First-principles data

Task: estimate the DFT-PBEsol result for RbScO2 (P4/nmm).
Answer: unit-cell volume 138.3 Å³ and number of atoms in the cell 8